First-principles data

* rhombohedral Ba2BiSbO6(11-20) with a hexagonal LaGa2(10-11) overlayer: r2SCAN+rVV10 (remark: this method failed a lab check: work of separation) W_sep 1.93 J m-2
* Mn2RhB2 in Cmmm, +4.5% shear strain between [010] and [001]: HSE12s electronic density of states near the Fermi level (within about 0.2 eV) 0.224 states/eV per atom, near-E_F spin polarization 8.64 %, maximum site-projected spin moment 4.129 Bohr magnetons
* Tl2Np2HfS6 in C2/m: HSE06 hybrid DFT calculated band gap 1.89 eV
* Pt5Si3 in Amm2: DFT (PBEsol) E_f -0.66 eV/atom
* Er2Si2O7 in C2/m: r2SCAN meta-GGA effective electron mass at 6° to the [10−1] direction 0.48 m_e, effective electron mass at 15° to the [101] direction 0.52 m_e, effective mass of electrons along the crystallographic b axis 0.54 m_e
* ZnNiMnO4 in P4_122: r2SCAN+U (remark: without LO-TO splitting) ω_max(Γ) 692 cm⁻¹
* orthorhombic potassium cyanide in Pmmn, CB electrons: HSE06 with spin–orbit coupling (PF/τ)_max (300 K, abs(S) ≥ 100 μV/K) 6.9 ×10¹⁰ W/(m K² s)
* ZrNiCu in Cmcm: r2SCAN meta-GGA elastic stiffness C11 219 GPa, elastic stiffness C12 128 GPa, elastic stiffness C13 124 GPa, elastic stiffness C22 227 GPa, elastic stiffness C23 119 GPa, elastic stiffness C33 227 GPa